Computed values

With DFT-PBE, we obtain for dhcp Cu a conventional cell volume of 47.96 Å³, a number of atoms in the cell of 4 and a volume per atom of 11.99 Å³.
With DFT-PBE, we obtain for SnO2 [P3221] a conventional cell volume of 164.3 Å³ and a number of formula units Z of 3.
Calculations on AgPI2F6 [P2/m] with DFT-r2SCAN yield a conventional cell volume (Z = 1) of 205.5 Å³.
With r2SCAN+rVV10, we obtain for Sb2 Sc1 Y1 [Pmmn] a conventional cell volume of 218.9 Å³ and a number of formula units Z of 2.
With DFT-r2SCAN, we obtain for Al3 C5 Zr3 [P6₃/mmc] a conventional cell volume of 268.4 Å³ and a number of atoms in the cell of 22.
Calculations on triple perovskite Ba₃CoNb₂O₉ with DFT-r2SCAN yield a conventional cell volume (Z = 1) of 205.1 Å³ and a volume per atom of 13.67 Å³.
Calculations on Li2 S4 Sb1 Sc1 [C2/m] with DFT-r2SCAN yield a conventional cell volume (Z = 2) of 305.9 Å³ and a volume per atom of 19.12 Å³.
Calculations on α-Ti [P63/mmc] with DFT-r2SCAN yield a conventional cell volume of 34.61 Å³ and a number of atoms in the cell of 2.
Calculations on O4 Ta1 W1 [Cmmm] with DFT-PBE yield a conventional cell volume of 139.5 Å³ and a number of atoms in the cell of 12.
With PET-OMat-S (machine-learned potential), we obtain for Ca2 Pt1 Rh1 Si2 [P2₁/m] a conventional cell volume (12 atoms) of 241.1 Å³.
With DFT-r2SCAN, we obtain for Ba1 F6 K1 Li1 Zn1 [F4̄3m] a conventional cell volume (40 atoms) of 520.8 Å³.
Calculations on cubic perovskite BaSnO₃ with MACE-MPA-0 (machine-learned potential) yield a conventional cell volume of 73.25 Å³ and a number of atoms in the cell of 5.
With DFT-PBEsol, we obtain for TaTiSi2 [R-3m] a conventional cell volume (hexagonal axes, 12 atoms) of 195.1 Å³.
Calculations on Ba1 Cu2 O2 [I4₁/amd] with WC yield a conventional cell volume (Z = 4) of 321.8 Å³.
Calculations on BaPbZr2O6 [Pmm2] with AM05 yield a conventional cell volume of 146.1 Å³ and a number of atoms in the cell of 10.
With r2SCAN+rVV10, we obtain for Br2 Pd1 [C2/m] a conventional cell volume (Z = 2) of 160.6 Å³.
Calculations on wurtzite InN [P63mc] with DFT-PBEsol yield a conventional cell volume (4 atoms) of 61.99 Å³.
Calculations on XA-type Fe₂CoSi with DFT-r2SCAN yield a conventional cell volume of 172.0 Å³ and a number of formula units Z of 4.
Calculations on In1 Pt1 Ru2 [I4/mmm] with DFT-PBEsol yield a conventional cell volume of 121.0 Å³, a number of atoms in the cell of 8 and a volume per atom of 15.13 Å³.
Calculations on Ti₃C₂Si MAX phase with DFT-PBE yield a conventional cell volume of 144.9 Å³, a number of formula units Z of 2 and a volume per atom of 12.08 Å³.
Calculations on skippenite (Bi₂Se₂Te) with GFN1-xTB (tight binding) yield a conventional cell volume (hexagonal axes) of 410.1 Å³, a number of formula units Z of 3 and a volume per atom of 27.34 Å³.
Calculations on Cs4 Lu1 O8 Sc3 [P1] with DFT-r2SCAN yield a conventional cell volume of 344.0 Å³ and a number of atoms in the cell of 16.
With DFT-r2SCAN, we obtain for Mo8 Ta3 [C2/m] a conventional cell volume (Z = 2) of 356.2 Å³.
Calculations on H2 Sr1 [P6₃/mmc] with DFT-r2SCAN yield a conventional cell volume of 83.40 Å³ and a number of atoms in the cell of 6.